Simulation summary

Crystal & Symmetry & Method & Result \\
\hline
MnCo3Pt2Ni2 & P-4m2 & PBEsol & volume of the conventional unit cell (Z = 1) 95.75 Å³; volume per atom 11.97 Å³ \\
Ag$_2$La$_7$Te$_2$ & Imm2 & r2SCAN & volume of the conventional unit cell 742.5 Å³; number of formula units Z 2; volume per atom 33.75 Å³ \\
RuTiSi$_2$ & Pmn2$_1$ & MACE-MPA-0 (machine-learned potential) & volume of the conventional unit cell 110.8 Å³; number of atoms in the cell 8; volume per atom 13.85 Å³ \\
MgAuZn2 & P4/mmm & LDA+SOC & volume of the conventional unit cell 60.46 Å³; number of formula units Z 1 \\
Ca$_4$LiB$_3$N$_6$ & Im$\bar{3}$m & HSE06 & volume of the conventional unit cell 356.7 Å³; number of formula units Z 2 \\
CuW$_3$ & Pm$\bar{3}$n & PET-OMAD-S (machine-learned potential) & volume of the conventional unit cell 117.5 Å³; number of formula units Z 2 \\
HgCd$_2$Se$_3$ & Cm & Stillinger-Weber (force field) & volume of the conventional unit cell (Z = 2) 334.0 Å³; volume per atom 27.83 Å³ \\
Zr$_3$Te$_2$S & R32 & PBE & volume of the conventional unit cell (hexagonal axes, 18 atoms) 400.1 Å³ \\
InGaSbAs & P3m1 & PBEsol & volume of the conventional unit cell 341.2 Å³; number of atoms in the cell 12; volume per atom 28.43 Å³ \\
PdBaS$_2$ & Cmcm & r²SCAN+U & volume of the conventional unit cell (16 atoms) 413.8 Å³; volume per atom 25.86 Å³ \\
PtK$_2$As$_2$ & Cmcm & r2SCAN & volume of the conventional unit cell (Z = 4) 562.6 Å³; volume per atom 28.13 Å³ \\
ditungsten nitride & R$\bar{3}$m & PBEsol & volume of the conventional unit cell (hexagonal axes, 9 atoms) 107.2 Å³; volume per atom 11.91 Å³ \\
AgNa2LaI6 & R3 & PBEsol & volume of the conventional unit cell (hexagonal axes, Z = 3) 1126 Å³ \\
AlSiP & P3m1 & PET-OMat-S (machine-learned potential) & volume of the conventional unit cell 124.9 Å³; number of formula units Z 2 \\
ordered Mg$_{0.4}$Cd$_{0.6}$S & R3m & r2SCAN & volume of the conventional unit cell (hexagonal axes) 728.6 Å³; number of atoms in the cell 30 \\
cubic antiperovskite AuCa$_3$N & - & HSE03+SOC & volume of the conventional unit cell (Z = 1) 112.0 Å³ \\
Gd2Rh3Al & R-3m & MACE-MPA-0 (machine-learned potential) & volume of the conventional unit cell (hexagonal axes, Z = 3) 331.6 Å³ \\
Mg6Ga2N & Fm-3m & WC & volume of the conventional unit cell 645.9 Å³; number of formula units Z 4; volume per atom 17.94 Å³ \\
T2-Mo$_5$B$_2$Si & - & PBEsol & volume of the conventional unit cell 397.5 Å³; number of formula units Z 4 \\
TlNi$_2$P$_2$ & I4/mmm & r²SCAN+rVV10 & volume of the conventional unit cell (Z = 2) 177.9 Å³ \\
In4Al2N5Sb & Cm & PBEsol & volume of the conventional unit cell 400.2 Å³; number of atoms in the cell 24 \\
SnNiRh$_2$ & Fm$\bar{3}$m & r2SCAN & volume of the conventional unit cell (Z = 4) 231.4 Å³ \\
C5BCl2MnO5 & Fdd2 & optB88-vdW & volume of the conventional unit cell 1699 Å³; number of atoms in the cell 112 \\
melilite-type CoCa$_2$Si$_2$O$_7$ & - & r²SCAN+U & volume of the conventional unit cell (24 atoms) 307.0 Å³ \\